Task: estimate the PBEsol+DMFT result for V2SSe3 [Pmn21].
Answer: Sommerfeld coefficient γ 30.204 mJ/(mol K²)

Task: estimate the PBEsol+DMFT result for MgNi5P2 [No. 71].
Answer: Sommerfeld coefficient γ 15.480 mJ/(mol K²)

Task: estimate the PBEsol+DMFT result for HfVSn2S8 [P3m1] (+1% biaxial strain in the (0001) plane).
Answer: Sommerfeld coefficient γ 62.04 mJ/(mol K²)

Task: estimate the PBEsol+DMFT result for Rh3VY2 [No. 166].
Answer: Sommerfeld coefficient γ 10.506 mJ/(mol K²)